Simulation summary

r²SCAN gives NaMn2BiO4 (P4/nmm) a total spin moment of 0.00 μB/formula unit.
r2SCAN+rVV10 gives MnSrGe (P4/nmm) a total spin moment of 0.00 μB/formula unit.
r²SCAN gives Sc4TiTaMo4C10 (P-3m1) a total spin moment of 0.00 μB/formula unit.
r²SCAN gives CsTlZnB2O5 (P-1) a total spin moment of 0.00 μB/formula unit.
r2SCAN+U predicts that NiBa$_2$F$_6$ (I4/mmm) has a total spin moment of 0.00 μB/formula unit.
rMS-RPBEl predicts that Cs2UI6 (Fm-3m) (remark: other calculations of this phase find no net moment) has a total spin moment of 2.00 μB/formula unit.
r²SCAN gives Sc$_5$Sb$_4$Se (R$\bar{3}$m) a total spin moment of 0.00 μB/formula unit.
r²SCAN predicts that CuIrCe (Imma) has a total spin moment of 0.83 μB/formula unit.
r²SCAN predicts that UCo5Si3 (P4/mmm) (remark: doubtful: it relaxed to a cell whose proportions differ from the given one's by over 8%; another spin order may be lower) has a total spin moment of 4.08 μB/formula unit.
r²SCAN predicts that MnV$_2$B$_2$ (Immm) has a total spin moment of 0.00 μB/formula unit.
r²SCAN predicts that Cs$_3$IO$_5$ (Cmcm) has a total spin moment of 0.00 μB/formula unit.
r2SCAN+rVV10 predicts that SbTeI (Pnma) has a total spin moment of 0.00 μB/formula unit.
r²SCAN predicts that Bi$_2$NiNb$_4$ (I4/mcm) has a total spin moment of 0.00 μB/formula unit.
r²SCAN gives K2ZnP2O7 (P42/mnm) a total spin moment of 0.00 μB/formula unit.
r²SCAN predicts that Pt$_2$AsTe$_3$ (C2/m) has a total spin moment of 0.00 μB/formula unit.
r²SCAN predicts that TlLiO$_2$ (Pmc2$_1$) has a total spin moment of 0.00 μB/formula unit.